Calculated properties

According to r²SCAN, ZrTa2W (space group P4/mmm) has a field gradient Vzz (Zr) of -3.18 ×10²¹ V/m², a field gradient's asymmetry (Zr) of 0.00, a quadrupole coupling size (Zr) of 13.5 MHz, a highest NQR line (Zr) of 4.05 MHz, a field gradient Vzz (Ta) of 7.21 ×10²¹ V/m² and a field gradient's asymmetry (Ta) of 0.00.